Calculated properties

| formula | symmetry | functional | magnetic moment [μB per formula unit] |
|---|---|---|---|
| orthorhombic Mn6Au2Sn | No. 69 | r2SCAN | 0.00 |